Calculated properties

DFT (r2SCAN) gives MgIrO4 (space group P2/c) a unit-cell volume (12 atoms) of 129.7 Å³. r2SCAN+U gives CsAlTiO4 (space group R-3m) a unit-cell volume (hexagonal axes) of 837.1 Å³ and a number of formula units Z of 6. DFT (LDA) predicts that ScZrRu3Ni3 (space group P-4m2) has a unit-cell volume of 106.6 Å³ and a number of atoms in the cell of 8. DFT (r2SCAN) predicts that Hf4ZrCu (space group P4/mmm) has a unit-cell volume (Z = 1) of 123.8 Å³.